Compound	Symmetry	System	Method	Result	measured
triclinic V3K2CsF12	P-1	-	r²SCAN+U	valence band effective density of states Nv at 300 K 1.4e+21 per cm³; valence-band separation Ev1 − Ev2 within the VBM spin channel 0.01 eV	-
BaTi2P2	I4/mmm	-	GGA-PBEsol	elastic tensor component C33 100.2 GPa; elastic tensor component C44 45.13 GPa; direction-averaged Drude plasma frequency 3.553 eV; Drude plasma frequency for light polarized in the basal plane 3.706 eV; Drude plasma frequency for light polarized along c 3.225 eV; ρ0λ averaged over transport directions 13.51 10⁻¹⁶ Ω m²	-
chalcopyrite lithium indium telluride	-	cell and ions relaxed in r2SCAN+rVV10	r²SCAN0	calculated band gap 3.20 eV	band gap = 1.46 eV (chalcopyrite)
orthorhombic InCdCsF6	Imma	-	r²SCAN	Vzz(In) 6.54 ×10²¹ V/m²; electric field gradient asymmetry η at the indium nucleus 0.32; absolute value of eQV_zz/h at the indium nucleus 122 MHz; highest NQR transition frequency for In 20.2 MHz	-